First-principles data

| crystal | symmetry | functional | unit cell volume [Å³] | number of formula units Z | volume per atom [Å³] |
|---|---|---|---|---|---|
| Pd8In2SnPbSb4 | Cmmm | SevenNet-l3i5 (machine-learned potential) | 676.0 | 2 | 21.13 |